| crystal | symmetry | functional | cell volume V (Z = 2) [Å³] |
|---|---|---|---|
| Mg3Rh2Ir | Cmmm | DFT-LDA | 172.0 |